formula	symmetry	case	functional	ΔE_ads of undissociated CH4 at the r²SCAN level [eV]
Rh14Cu6Sn9	C2/m	(001) surface	r²SCAN	-0.18